According to DFT-r2SCAN, GaRuSc2 (space group #123) has an energy of formation of -0.66 eV per atom.
At the DFT-r2SCAN level, Ni2CaAs2 (space group #139) shows an interband ε2 (0.5 eV) of 36, an interband ε2 (0.75 eV) of 19, an interband ε2 (1 eV) of 12, an interband ε2 (1.25 eV) of 19, an interband ε2 (1.5 eV) of 14 and an interband ε2 (2 eV) of 15.